Simulation summary

According to DFT-r2SCAN, ordered Hf0.25Zr0.75Co2 (R3m, no. 160) has a Vzz at the Hf nucleus of 0.13 ×10²¹ V/m², an asymmetry parameter of the electric field gradient at Hf of 0.00, a size of the Hf NMR quadrupolar coupling CQ of 10.5 MHz and a position of the highest-frequency peak in the hafnium NQR spectrum of 2.25 MHz.

At the r²SCAN+U level, Mn2P4O13 (P21/c) shows an elastic tensor component C46 of 6.1 GPa.

According to r²SCAN+rVV10, Fm-3m ErSb(100) on P212121 As2O5(100) has a shortest interfacial contact distance of 2.08 Å and an interfacial dipole shift of -1.93 eV.

At the r²SCAN+rVV10 level, K3Y2NpTe6 (C2/m, no. 12) shows an electron effective mass m* of 0.51 m0.

According to r²SCAN+U, Ti2W3O13 (C222_1, no. 20) has a magnetic moment of 0.0 Bohr magnetons per atom.

At the r²SCAN+rVV10 level, TiOsIrIn (F-43m, no. 216) shows a N(E) within ~0.2 eV of EF of 0.197 states/eV per atom and a mean carrier speed at the Fermi energy of 1.639 10⁵ m/s.

At the HSE06+D3(BJ) level, CBr4 phase II (at 2 gigapascals) shows an electron effective mass m* of 1.77 m0.

According to HSE06+SOC, electrons in H5As3O10 (P-1) has a 600 K Seebeck coefficient when doped to 1e+18 carriers per cubic centimeter of -502 μV K⁻¹, a 600 K Seebeck coefficient when doped to 1e+19 carriers per cubic centimeter of -307 μV K⁻¹ and a 600 K Seebeck coefficient when doped to 1e+20 carriers per cubic centimeter of -131 μV K⁻¹.